Calculated properties

[r²SCAN] CaFe2O4-type NaRu₂O₄: electron occupation of the 4d subshell per ruthenium atom = 6.1, occupied Ru 4d band center relative to the Fermi level = -3.33 eV, electron occupation of the 2p subshell per oxygen atom = 4.9, occupied O 2p band center relative to the Fermi level = -5.31 eV
[r²SCAN+U] Ba₂YMoO₆ (P2₁/c): electron occupation of the 2p subshell per oxygen atom = 5.0, centre of gravity of the occupied O 2p states with respect to the top of the valence band = -3.43 eV
[r²SCAN] HfZrBiAs (P3̄m1): electron occupation of the 5d subshell per hafnium atom = 3.1, occupied Hf 5d band center relative to the Fermi level = -2.83 eV, electron occupation of the 4d subshell per zirconium atom = 3.1, occupied Zr 4d band center relative to the Fermi level = -2.59 eV, electron occupation of the 6s subshell per bismuth atom = 1.6, occupied Bi 6s band center relative to the Fermi level = -11.34 eV
[r²SCAN] Cr₆MnFe (P4/mmm): electron occupation of the 3d subshell per chromium atom = 5.1, occupied Cr 3d band center relative to the Fermi level = -2.81 eV, electron occupation of the 3d subshell per manganese atom = 5.6, occupied Mn 3d band center relative to the Fermi level = -3.57 eV, electron occupation of the 3d subshell per iron atom = 6.7, occupied Fe 3d band center relative to the Fermi level = -2.76 eV